Simulation summary

tetragonal BaTiO3(100) deposited on half-Heusler NbFeSb(110) was studied in r2SCAN+rVV10 with HSE06 band edges, where its hole barrier from BaTiO3 into NbFeSb equals -2.66 eV and its electron barrier from NbFeSb into BaTiO3 equals -0.63 eV.
Ni2AuSn2Sb2 (R-3m) was studied in r2SCAN, where its EFG V_zz (Sb) equals 7.65 ×10²¹ V/m², its electric field gradient asymmetry η at the antimony nucleus equals 0.00, its absolute value of eQV_zz/h at the antimony nucleus equals 100 MHz and its highest nuclear quadrupole resonance frequency of antimony equals 30.1 MHz.
tetragonal Y2FeZnC (P4/mmm) was studied in r2SCAN, where its bulk modulus B_0 equals 95 GPa.
Within r2SCAN, C on O's site next to Ti on In's site in bixbyite In2O3 (Ia-3) (remark: the host may rearrange around C_O–Ti_In(+5); C_O–Ti_In(+5) may not be converged) is found to have a metastable transition level (5+/4+) above E_v of 1.15 eV.
rhombohedral Ag3BiS3 (R-3) was studied in r2SCAN, where its energy above the hull (EAH) equals 58 meV/atom, its cohesive energy E_c equals 3.00 eV per atom, its D_calc equals 6.59 g cm⁻³ and its formation energy with SOC equals -0.132 eV per atom.
Within HSE06, C12H8Cl6O2 (P-1) is found to have a calculated energy gap of 4.44 eV.
Within r2SCAN+U, Ni2ScAsO6 (R3) is found to have an effective density of states for holes at T = 300 K of 8.7e+20 per cm³, an E(VB) − E(VB−1) in the spin channel of the valence-band maximum of 0.00 eV and an energy separation between the spin-up and spin-down valence-band maxima of 0.09 eV.
hexagonal Nb4C2AsP (P-6m2) was studied in r2SCAN, where its mean Nb Bader volume equals 12.3 Å3, its mean C Bader volume equals 11.9 Å3, its mean As Bader volume equals 20.4 Å3 and its mean P Bader volume equals 18.8 Å3.